Calculations on BaAgInBi2 in I-4m2 with r²SCAN+rVV10 yield an absolute value of the nuclear quadrupole coupling constant of bismuth of 425 MHz and a Bi NQR frequency ν_NQR (highest line) of 65.2 MHz. With r2SCAN, we obtain for NbAl in Cmmm an absolute value of the nuclear quadrupole coupling constant of aluminum of 10.2 MHz and an Al NQR frequency ν_NQR (highest line) of 3.05 MHz.